B4 Os3 Sc1 in #63 by DFT-r2SCAN -> absorptive part of the interband relative permittivity at 3 eV 17, absorptive part of the interband relative permittivity at 5 eV 15
Cu2 Pt3 in #166 by DFT-r2SCAN -> absorptive part of the interband relative permittivity at 3 eV 10, absorptive part of the interband relative permittivity at 5 eV 5.1
Pd1 Zn1 Zr4 in #123 by DFT-r2SCAN -> absorptive part of the interband relative permittivity at 3 eV 13, absorptive part of the interband relative permittivity at 5 eV 9.9
C2 Rh1 S1 Ti4 in #187 by DFT-r2SCAN -> absorptive part of the interband relative permittivity at 3 eV 16, absorptive part of the interband relative permittivity at 5 eV 11